Calculated properties

* TlTaSe2 [P-6m2]: r2SCAN+rVV10 lowest plasma energy Ep over electric-field directions 2.99 eV, solar absorption efficiency of a flat surface 58 %, plasmonic figure of merit −ε′/ε″ at 633 nm 0.00, reflectance R at λ = 633 nm 33 %
* hexagonal Na2Sb [P-62m]: r2SCAN lowest plasma energy Ep over electric-field directions 0.46 eV, solar absorption efficiency of a flat surface 56 %, plasmonic figure of merit −ε′/ε″ at 555 nm 0.00, reflectance R at λ = 555 nm 49 %, polarization contrast in reflectance at 555 nm 60 points
* ThN6 [P63/m]: r2SCAN lowest plasma energy Ep over electric-field directions 1.15 eV, solar absorption efficiency of a flat surface 55 %, plasmonic figure of merit −ε′/ε″ at 800 nm 0.46, reflectance R at λ = 800 nm 46 %, light transmittance τv of a layer of thickness 10 nm under daylight illumination 61 %, polarization contrast in reflectance at 800 nm 20 points
* trigonal NiPd2Te6 [P-3m1], wavelength: 633, thickness: 10: r2SCAN+rVV10 lowest plasma energy Ep over electric-field directions 4.81 eV
* hexagonal BNaPt [P-6m2]: r2SCAN lowest plasma energy Ep over electric-field directions 3.28 eV, solar absorption efficiency of a flat surface 35 %, plasmonic figure of merit −ε′/ε″ at 633 nm 4.10, reflectance R at λ = 633 nm 62 %, light transmittance τv of a layer of thickness 10 nm under daylight illumination 64 %, polarization contrast in reflectance at 633 nm 85 points
* orthorhombic Li3O4Os [Cmmm]: r2SCAN lowest plasma energy Ep over electric-field directions 1.27 eV, solar absorption efficiency of a flat surface 72 %
* tetragonal KNb2O5 [I41/amd]: r2SCAN lowest plasma energy Ep over electric-field directions 0.76 eV, solar absorption efficiency of a flat surface 58 %, plasmonic figure of merit −ε′/ε″ at 633 nm 0.00, reflectance R at λ = 633 nm 27 %, light transmittance τv of a layer of thickness 10 nm under daylight illumination 97 %, polarization contrast in reflectance at 633 nm 71 points
* tetragonal CaInSe2 [P4/nmm]: r2SCAN+rVV10 lowest plasma energy Ep over electric-field directions 0.67 eV, solar absorption efficiency of a flat surface 55 %, plasmonic figure of merit −ε′/ε″ at 633 nm 0.00, reflectance R at λ = 633 nm 12 %
* rhombohedral C2Th3Y [R3m], wavelength: 633, thickness: 10: PBEsol lowest plasma energy Ep over electric-field directions 1.91 eV, ratio of the second-largest to the largest principal plasma energy 1, reflectance R at λ = 633 nm 58 %, plasmonic figure of merit −ε′/ε″ at 633 nm 0.33, color coordinate L* 78, CIELAB a* 1
* tetragonal AlSi2Sr2 [I4/mmm], wavelength: 555, thickness: 10: PBEsol lowest plasma energy Ep over electric-field directions 3.09 eV, ratio of the second-largest to the largest principal plasma energy 0.45, reflectance R at λ = 555 nm 53 %, plasmonic figure of merit −ε′/ε″ at 555 nm 0.46, color coordinate L* 78, CIELAB a* 1
* rhombohedral Cu3NaS8 [R-3]: r2SCAN lowest plasma energy Ep over electric-field directions 2.84 eV, solar absorption efficiency of a flat surface 53 %, plasmonic figure of merit −ε′/ε″ at 633 nm 0.07, reflectance R at λ = 633 nm 22 %, light transmittance τv of a layer of thickness 10 nm under daylight illumination 86 %, polarization contrast in reflectance at 633 nm 26 points
* cubic Ba4Hg3Pt [Im-3m], wavelength: 800, thickness: 10: PBEsol lowest plasma energy Ep over electric-field directions 4.68 eV, reflectance R at λ = 800 nm 64 %, plasmonic figure of merit −ε′/ε″ at 800 nm 0.73, color coordinate L* 75, CIELAB a* -7, colour coordinate b* -3
* tetragonal Ba2O4Ta [I4/mmm]: r2SCAN lowest plasma energy Ep over electric-field directions 2.44 eV, solar absorption efficiency of a flat surface 56 %
* tetragonal Ta7Ti [I4/mmm], wavelength: 633, thickness: 10: r2SCAN lowest plasma energy Ep over electric-field directions 5.09 eV, reflectance R at λ = 633 nm 57 %, plasmonic figure of merit −ε′/ε″ at 633 nm 0.74, color coordinate L* 69, CIELAB a* 13, colour coordinate b* -1
* hexagonal Al2B4HfMg5 [P-6m2], wavelength: 532, thickness: 10: PBEsol lowest plasma energy Ep over electric-field directions 4.06 eV, reflectance R at λ = 532 nm 77 %, plasmonic figure of merit −ε′/ε″ at 532 nm 1.52, color coordinate L* 91, CIELAB a* -2, colour coordinate b* 8
* trigonal In2Pd3Zn [P-3m1], wavelength: 633, thickness: 10: PBEsol lowest plasma energy Ep over electric-field directions 7.74 eV, ratio of the second-largest to the largest principal plasma energy 0.99, reflectance R at λ = 633 nm 69 %, plasmonic figure of merit −ε′/ε″ at 633 nm 1.62, color coordinate L* 71, CIELAB a* 23
* trigonal CaCuI [P-3m1]: r2SCAN+rVV10 lowest plasma energy Ep over electric-field directions 1.06 eV, solar absorption efficiency of a flat surface 64 %, plasmonic figure of merit −ε′/ε″ at 633 nm 0.00, reflectance R at λ = 633 nm 36 %
* hexagonal LuNiP [P-6m2], wavelength: 633, thickness: 10: PBE lowest plasma energy Ep over electric-field directions 4.13 eV, reflectance R at λ = 633 nm 57 %, plasmonic figure of merit −ε′/ε″ at 633 nm 0.26, color coordinate L* 74, CIELAB a* 3, colour coordinate b* 28
* CuSe [P-6m2]: r2SCAN+rVV10 lowest plasma energy Ep over electric-field directions 1.58 eV, solar absorption efficiency of a flat surface 59 %, plasmonic figure of merit −ε′/ε″ at 633 nm 0.00, reflectance R at λ = 633 nm 27 %
* tetragonal Hf2Si2Ta [P4/mbm], wavelength: 633, thickness: 10: PBEsol lowest plasma energy Ep over electric-field directions 3.57 eV, ratio of the second-largest to the largest principal plasma energy 1, reflectance R at λ = 633 nm 49 %, plasmonic figure of merit −ε′/ε″ at 633 nm 0.00, color coordinate L* 75, CIELAB a* 1
* CInZr2 MAX phase, wavelength: 633, thickness: 10: PBE lowest plasma energy Ep over electric-field directions 1.78 eV, reflectance R at λ = 633 nm 53 %, plasmonic figure of merit −ε′/ε″ at 633 nm 0.00, color coordinate L* 77, CIELAB a* -1, colour coordinate b* 6
* orthorhombic LiMg2Pt3Sb3 [Imm2]: r2SCAN lowest plasma energy Ep over electric-field directions 5.95 eV, solar absorption efficiency of a flat surface 31 %, plasmonic figure of merit −ε′/ε″ at 633 nm 2.55, reflectance R at λ = 633 nm 79 %, light transmittance τv of a layer of thickness 10 nm under daylight illumination 75 %
* Sc2TlC [P63/mmc], wavelength: 633, thickness: 10: r2SCAN lowest plasma energy Ep over electric-field directions 0.58 eV, reflectance R at λ = 633 nm 53 %, plasmonic figure of merit −ε′/ε″ at 633 nm 0.00, color coordinate L* 75, CIELAB a* 2, colour coordinate b* 8
* Cs4Te2Cl3 [I4/mmm]: r2SCAN+rVV10 lowest plasma energy Ep over electric-field directions 0.00 eV, solar absorption efficiency of a flat surface 44 %, plasmonic figure of merit −ε′/ε″ at 633 nm 3.33, reflectance R at λ = 633 nm 63 %, visible light transmittance of a 10 nm thick film 97 %